Crystal	Symmetry	Case	Theory	Remark	Result
Nb6MnAs2	P-62m	-	DFT (r2SCAN)	-	compression modulus 182 GPa
epsilon-tantalum mononitride(10-10) slab	P-62m	Ta-terminated, with N beneath and, on the other side, TaN-terminated, with Ta beneath	DFT (r2SCAN)	-	mean surface excess energy per unit area 3.28 J/m²; directionally averaged mean tensile surface stress f 1.2 N/m
nickel hydrazinium sulfate	P-1	-	r²SCAN+U+rVV10 shifted to the HSE06 gap	-	refractive index extrapolated to infinite wavelength 1.63; high-frequency dielectric constant 2.66; index of refraction n for 589 nm light 1.64; Δn (long-wavelength limit) 0.016; birefringence at a wavelength of 589 nm 0.016; ν_d 73
zirconium molybdate	C2/m	point defect V_O, 4i position, fractional coordinates 0.16, 0, 0.28	DD-RSH-CAM	further charges may be stable	ZPL position for hole capture by a center of charge +1 4.24 eV; relaxation energy E_rel (hole capture, initial charge +1) 1.36 eV; average phonon energy for hole capture in charge state +1 93 meV; lower bound on the Huang–Rhys factor S for hole capture in charge state +1 14.6; crossing-point barrier for nonradiative multiphonon hole capture by the center in charge state +1 1.53 eV; emission peak energy for radiative hole capture in charge state +1 2.88 eV
CaLa2Te4	I-42d	holes	r²SCAN + SOC	-	largest ratio of power factor to scattering time at 300 K 6.2 ×10¹⁰ W/(m K² s); largest ratio of power factor to scattering time at 600 K 18 ×10¹⁰ W/(m K² s); largest ratio of power factor to scattering time at 900 K 27 ×10¹⁰ W/(m K² s)
Cs2AgScCl6	Fm-3m	-	r²SCAN+rVV10	-	heat of formation -2.17 eV per atom
CuSbTe	Pnma	point defect Mn_Cu, 1 in every 8 substituted	DFT (r2SCAN)	doubtful	substitution energy 0.00 eV
ZnNiAl4O8	R3m	-	r²SCAN+U	-	splitting between the top valence band and the next same-spin band 0.41 eV
Y2CoGa	Amm2	-	DFT (r2SCAN)	-	μ_0M_s 0.099 T; spin polarization P at the Fermi energy -14 %
CaAg2CoF6	P21/c	-	r²SCAN+U and HSE06	-	high-frequency dielectric constant 2.52; lattice contribution to the permittivity ε_latt 5.71; refr. index 1.59; birefringence magnitude 0.009; reflectance R (hν < E_g) 0.052; electronic part of the polarisability (α_el) 11.1 Å³ per formula unit
CaGaSi	P63/mmc	-	DFT (r2SCAN)	-	imaginary part of the dielectric constant due to interband transitions at 3 eV 14; imaginary part of the dielectric constant due to interband transitions at 5 eV 7.7
SrTiGe2O7	C2	conduction electrons	r²SCAN + SOC	The electrons are so heavy that they may hop rather than move in bands, which the calculation assumes	largest ratio of power factor to scattering time at 300 K 9.1 ×10¹⁰ W/(m K² s); largest ratio of power factor to scattering time at 600 K 6.5 ×10¹⁰ W/(m K² s); largest ratio of power factor to scattering time at 900 K 5.2 ×10¹⁰ W/(m K² s)